Simulation summary

Ga3AlN3Sb [Cm] / DFT (r2SCAN) / unit-cell volume: 232.5 Å³ / number of formula units Z: 2 / volume per atom: 14.53 Å³
CoFe2Ni [Pmmm, no. 47] / MACE-MPA-0 (machine-learned potential) / unit-cell volume: 45.91 Å³ / number of atoms in the cell: 4
Cr4FeHf9 [P63/mmc, no. 194] / DFT (r2SCAN) / unit-cell volume: 537.6 Å³ / number of atoms in the cell: 28
CoNi3 [R-3m, no. 166] / MACE-MPA-0 (machine-learned potential) / unit-cell volume (hexagonal axes): 131.5 Å³ / number of formula units Z: 3 / volume per atom: 10.95 Å³
Cl8Co2KPb [R-3, no. 148] / r2SCAN+U+rVV10 / unit-cell volume (hexagonal axes, 36 atoms): 951.1 Å³
B3In2Sc9Sn [P-3m1, no. 164] / SevenNet-0 (machine-learned potential) / unit-cell volume (15 atoms): 309.3 Å³ / volume per atom: 20.62 Å³
AsHgIO3 [P-1, no. 2] / r2SCAN+rVV10 / unit-cell volume (Z = 2): 240.4 Å³
Ge4Se5Sr [Immm, no. 71] / DFT (r2SCAN) / unit-cell volume (Z = 2): 484.4 Å³
CaCu4Zn [P-6m2] / DFT (r2SCAN) / unit-cell volume: 91.02 Å³ / number of formula units Z: 1
CsCl-type TmCd [Pm-3m] / DFT (PBEsol) / unit-cell volume: 47.90 Å³ / number of atoms in the cell: 2
CsRbAuCl [F-43m] / OFR2 / unit-cell volume (Z = 4): 539.5 Å³
S3Se3Sn2Ti [P3m1, no. 156] / r2SCAN+D3(BJ) / unit-cell volume: 208.9 Å³ / number of atoms in the cell: 9